* NaLi2PuBr8 (space group P-1): r2SCAN+rVV10 total magnetic moment 0.00 μB per formula unit
* FeCo7 (space group Fm-3m): r2SCAN total magnetic moment 15.34 μB per formula unit
* ErIrGe (space group Pnma): r2SCAN (remark: 4f moments left out) total magnetic moment 0.00 μB per formula unit
* α-molybdenum digermanide: r2SCAN total magnetic moment 0.00 μB per formula unit
* SrGdSiN3 (space group Cmce): r2SCAN total magnetic moment 0.00 μB per formula unit
* Cs2MoBr5I (space group I4mm): mBEEF (remark: another spin order may be lower) total magnetic moment 2.00 μB per formula unit
* HfRhGa (space group P-62m): r2SCAN total magnetic moment 0.00 μB per formula unit
* YFeF6 (space group P4_2/m): PBE+U (remark: another spin order may be lower) total magnetic moment 5.00 μB per formula unit
* Ba2CrSi3 (space group Pnma): PBE total magnetic moment 0.00 μB per formula unit
* α-lithium boron nitride: r2SCAN total magnetic moment 0.00 μB per formula unit
* Rb4NaIn2TaSe8 (space group P4_2/nmc): r2SCAN+rVV10 total magnetic moment 0.00 μB per formula unit
* Cu2WBr6 (space group R-3): PBEsol (remark: doubtful: a missing or small moment may come from starting with too little spin, or none) total magnetic moment 0.00 μB per formula unit
* ZrOSe (space group P2_13): r2SCAN total magnetic moment 0.00 μB per formula unit
* HoIr (space group Pm-3m): rVV10 (remark: 4f moments left out) total magnetic moment 0.00 μB per formula unit
* V2Te2O9 (space group Fdd2): HSE06 total magnetic moment 0.00 μB per formula unit
* Ti2WVO8 (space group Cmmm): r2SCAN (remark: not the ground state) total magnetic moment 3.0 μB per formula unit
* Ti4Hg2ON (space group P-3m1): r2SCAN total magnetic moment 0.00 μB per formula unit
* Ca7ZnSn16O40 (space group Fmm2): HSE06 total magnetic moment 0.00 μB per formula unit
* Fe4Al3Si (space group I4/mmm): r2SCAN total magnetic moment 0.00 μB per formula unit
* Ni3Sn (space group P63/mmc): PBEsol total magnetic moment 0.00 μB per formula unit
* DyMoO4Cl (space group C2/m): r2SCAN (remark: 4f moments left out) total magnetic moment 0.00 μB per formula unit
* LiFeBr4 (space group I-4): SCAN+rVV10 (remark: doubtful: it relaxed to a cell whose proportions differ from the given one's by over 8%; other calculations of this phase find no net moment) total magnetic moment 5.00 μB per formula unit
* Sc4SbTe3 (space group P6_3/mmc): r2SCAN total magnetic moment 0.00 μB per formula unit
* cesium magnesium chloride (space group P6_3/mmc): r2SCAN+rVV10 total magnetic moment 0.00 μB per formula unit